| Crystal | Symmetry | Theory | Result |
|---|---|---|---|
| monoclinic C14H10CdN6O6 | C2/c | r2SCAN+rVV10 | hole mass (at 2° from [10−1]) 19 m_e |
| monoclinic zinc beryllium selenide ZnBeSe2 | Cm | r²SCAN | hole mass (along b) 0.23 m_e; hole mass (at 25° from the normal to the ab plane) 0.71 m_e; hole mass (along [10−1]) 3.8 m_e |
| Ba7Pd(BO3)6 | R-3 | r²SCAN | hole mass (in the ab plane) 11 m_e; hole mass (along c) 6.6 m_e |
| monoclinic rubidium potassium lead sulfide RbKPbS2 | C2/m | r2SCAN+rVV10 | hole mass (along b) 0.77 m_e; hole mass (along c) 3.5 m_e; hole mass (normal to the bc plane) 31 m_e |
| Sr2CuF6 | Cmce | r²SCAN | hole mass (along c) 48 m_e |
| orthorhombic sodium lithium lead bromide NaLiPbBr4 | Imma | r2SCAN+rVV10 | hole mass (along c) 0.59 m_e; hole mass (along a) 2.2 m_e; hole mass (along b) 2.5 m_e |
| BeP2 | P41212 | r²SCAN | hole mass (in the ab plane) 0.90 m_e; hole mass (along c) 0.38 m_e |
| triclinic ReH6Cl12 | P-1 | r2SCAN+rVV10 | hole mass (at 2° from a) 2.4 m_e; hole mass (at 8° from c) 4.5 m_e |